DFT (PBEsol) run on tetragonal Li5CoSeO2 (space group P4/mmm, #123) (remark: doubtful) finished: conduction-band effective mass = 2.32 mₑ
DFT (r2SCAN) run on monoclinic Na3ScNp2S6 (space group C2/m, #12) finished: conduction-band effective mass = 0.45 mₑ
DFT (r2SCAN) run on orthorhombic InAlBP3 (space group Pmn2_1, #31) finished: conduction-band effective mass = 0.37 mₑ
DFT (r2SCAN) run on trigonal CaZn3SSe3 (space group P3m1, #156) finished: conduction-band effective mass = 0.17 mₑ
r2SCAN+rVV10 run on triclinic CsPuGeS4 (space group P-1, #2) finished: conduction-band effective mass = 13.00 mₑ
rVV10 run on monoclinic C4H5N2O3P (space group P2_1/c, #14), external pressure of 3 GPa finished: conduction-band effective mass = 2.20 mₑ
r2SCAN+U run on orthorhombic KBaCrO4 (space group Pnma, #62) finished: conduction-band effective mass = 5.20 mₑ
r2SCAN+U run on EuNi2V2O8 (space group R-3) finished: conduction-band effective mass = 6.20 mₑ
DFT (r2SCAN) run on monoclinic Pt2AuS4 (space group P2/m, #10) finished: conduction-band effective mass = 0.33 mₑ
DFT (r2SCAN) run on rhombohedral SnTcF6 (space group R-3, #148) finished: conduction-band effective mass = 32.00 mₑ
DFT (r2SCAN) run on orthorhombic NaScP2S6 (space group Fdd2, #43) finished: conduction-band effective mass = 4.96 mₑ
r2SCAN+U run on orthorhombic Li5NiCl8 (space group Cmmm, #65) finished: conduction-band effective mass = 3.50 mₑ
DFT (r2SCAN) run on hexagonal KCaBiF6 (space group P-6, #174) finished: conduction-band effective mass = 1.70 mₑ
DFT (r2SCAN) run on Cu3O2(SO4) (space group P21) finished: conduction-band effective mass = 3.20 mₑ
r2SCAN+rVV10 run on Tl3AcNp2Te6 (space group C2/m) finished: conduction-band effective mass = 1.20 mₑ
DFT (r2SCAN) run on orthorhombic Sc3InGa2N6 (space group Pmmm, #47) finished: conduction-band effective mass = 0.22 mₑ
DFT (r2SCAN) run on Bi6GaNb3O18 (space group P1) finished: conduction-band effective mass = 1.00 mₑ
r2SCAN+rVV10 run on As2Se2S (space group C2/m) finished: conduction-band effective mass = 0.22 mₑ
r2SCAN+rVV10 run on monoclinic NaPb2NpTe4 (space group P2/m, #10) finished: conduction-band effective mass = 3.70 mₑ
DFT (r2SCAN) run on NdGa3(BO3)4 (space group R32) finished: conduction-band effective mass = 0.64 mₑ
r2SCAN+rVV10 run on orthorhombic ordered Rb0.5Li0.5Br0.5Cl0.5 (space group Cmcm, #63) finished: conduction-band effective mass = 0.40 mₑ
r2SCAN+rVV10 run on monoclinic C10H22MgO2 (space group C2/c, #15) finished: conduction-band effective mass = 2.70 mₑ
r2SCAN+U run on Ba2PmUO6 (space group Fm-3m) finished: conduction-band effective mass = 3.00 mₑ
DFT (r2SCAN) run on monoclinic ordered Cs0.5K0.5NaTe0.5Se0.5 (space group Pm, #6) finished: conduction-band effective mass = 0.27 mₑ